Q: What does r2SCAN give for Mg3Ni9C2P (P-3m1, No. 164)?
A: The plasma frequency is 2.86 eV, the rms Fermi velocity is 2.95 ×10⁵ m/s, the resistivity times mean free path is 19.3 ×10⁻¹⁶ Ω m², the lowest plasma frequency is 2.49 eV, the highest plasma frequency is 3.02 eV and the resistivity times mean free path along best axis is 16.6 ×10⁻¹⁶ Ω m².

Task: estimate the r2SCAN result for CaPd2SbH (Cmcm, No. 63).
Answer: plasma frequency 3.98 eV, rms Fermi velocity 6.20 ×10⁵ m/s, resistivity times mean free path 20.4 ×10⁻¹⁶ Ω m², lowest plasma frequency 2.94 eV, highest plasma frequency 4.79 eV and resistivity times mean free path along best axis 15.2 ×10⁻¹⁶ Ω m²

Q: What does r2SCAN give for Sr2RhIrO6 (C2/m, No. 12)?
A: The plasma frequency is 1.14 eV, the rms Fermi velocity is 1.72 ×10⁵ m/s, the resistivity times mean free path is 74.3 ×10⁻¹⁶ Ω m², the lowest plasma frequency is 0.30 eV, the highest plasma frequency is 1.56 eV and the resistivity times mean free path along best axis is 38.9 ×10⁻¹⁶ Ω m².

Task: estimate the r2SCAN result for ScVAu4 (P4/mmm, No. 123).
Answer: plasma frequency 3.27 eV, rms Fermi velocity 5.65 ×10⁵ m/s, resistivity times mean free path 29.9 ×10⁻¹⁶ Ω m², lowest plasma frequency 2.04 eV, highest plasma frequency 3.74 eV and resistivity times mean free path along best axis 23.9 ×10⁻¹⁶ Ω m²

Task: estimate the r2SCAN result for ZrHg (P4/mmm, No. 123).
Answer: plasma frequency 4.02 eV, rms Fermi velocity 5.01 ×10⁵ m/s, resistivity times mean free path 16.9 ×10⁻¹⁶ Ω m², lowest plasma frequency 3.53 eV, highest plasma frequency 4.25 eV and resistivity times mean free path along best axis 14.8 ×10⁻¹⁶ Ω m²

Task: estimate the r2SCAN result for Ta3Al3C (Fd-3m, No. 227).
Answer: plasma frequency 2.87 eV, rms Fermi velocity 3.33 ×10⁵ m/s and resistivity times mean free path 20.8 ×10⁻¹⁶ Ω m²

Q: What does r2SCAN give for Mo12PtGe3 (Pmmm)?
A: The plasma frequency is 3.73 eV, the rms Fermi velocity is 4.25 ×10⁵ m/s, the resistivity times mean free path is 15.9 ×10⁻¹⁶ Ω m², the lowest plasma frequency is 2.81 eV, the highest plasma frequency is 4.30 eV and the resistivity times mean free path along best axis is 12.2 ×10⁻¹⁶ Ω m².

Task: estimate the r2SCAN result for Na6HgF12 (R-3, No. 148).
Answer: plasma frequency 0.44 eV, rms Fermi velocity 0.46 ×10⁵ m/s, resistivity times mean free path 123 ×10⁻¹⁶ Ω m², lowest plasma frequency 0.44 eV, highest plasma frequency 0.45 eV and resistivity times mean free path along best axis 119 ×10⁻¹⁶ Ω m²

Task: estimate the r2SCAN result for CrFe5 (C2/m, No. 12).
Answer: plasma frequency 4.35 eV, rms Fermi velocity 3.99 ×10⁵ m/s, resistivity times mean free path 11.4 ×10⁻¹⁶ Ω m², lowest plasma frequency 3.89 eV, highest plasma frequency 4.67 eV and resistivity times mean free path along best axis 10.1 ×10⁻¹⁶ Ω m²

Q: What does r2SCAN+rVV10 give for FeNb4S8 (C2/m, No. 12)?
A: The plasma frequency is 1.42 eV, the rms Fermi velocity is 1.93 ×10⁵ m/s, the resistivity times mean free path is 51.5 ×10⁻¹⁶ Ω m², the lowest plasma frequency is 0.82 eV, the highest plasma frequency is 1.77 eV and the resistivity times mean free path along best axis is 35.6 ×10⁻¹⁶ Ω m².

Q: What does r2SCAN give for Ce2Ni7-type La2Ni7?
A: The plasma frequency is 2.17 eV, the rms Fermi velocity is 2.01 ×10⁵ m/s, the resistivity times mean free path is 23.4 ×10⁻¹⁶ Ω m², the lowest plasma frequency is 1.55 eV, the highest plasma frequency is 2.42 eV and the resistivity times mean free path along best axis is 19.0 ×10⁻¹⁶ Ω m².

Q: What does r2SCAN give for Zr4RhGe (I422)?
A: The plasma frequency is 2.74 eV, the rms Fermi velocity is 2.73 ×10⁵ m/s, the resistivity times mean free path is 20.1 ×10⁻¹⁶ Ω m², the lowest plasma frequency is 1.80 eV, the highest plasma frequency is 4.02 eV and the resistivity times mean free path along best axis is 10.6 ×10⁻¹⁶ Ω m².

Q: What does r2SCAN give for Au3In2Ga2 (C2/m, No. 12)?
A: The plasma frequency is 5.99 eV, the rms Fermi velocity is 9.34 ×10⁵ m/s, the resistivity times mean free path is 13.6 ×10⁻¹⁶ Ω m², the lowest plasma frequency is 5.04 eV, the highest plasma frequency is 6.87 eV and the resistivity times mean free path along best axis is 10.6 ×10⁻¹⁶ Ω m².

Q: What does r2SCAN give for RhPd2Sn2 (Cmc21)?
A: The plasma frequency is 3.89 eV, the rms Fermi velocity is 4.86 ×10⁵ m/s, the resistivity times mean free path is 17.5 ×10⁻¹⁶ Ω m², the lowest plasma frequency is 2.44 eV, the highest plasma frequency is 4.47 eV and the resistivity times mean free path along best axis is 13.8 ×10⁻¹⁶ Ω m².

Task: estimate the r2SCAN result for YAg2Si2 (I4/mmm, No. 139).
Answer: plasma frequency 4.46 eV, rms Fermi velocity 8.61 ×10⁵ m/s, resistivity times mean free path 21.7 ×10⁻¹⁶ Ω m², lowest plasma frequency 4.23 eV, highest plasma frequency 4.57 eV and resistivity times mean free path along best axis 21.1 ×10⁻¹⁶ Ω m²

Q: What does r2SCAN give for Os2Al3 (I4/mmm, No. 139)?
A: The plasma frequency is 4.45 eV, the rms Fermi velocity is 5.99 ×10⁵ m/s, the resistivity times mean free path is 16.0 ×10⁻¹⁶ Ω m², the lowest plasma frequency is 2.54 eV, the highest plasma frequency is 5.15 eV and the resistivity times mean free path along best axis is 12.3 ×10⁻¹⁶ Ω m².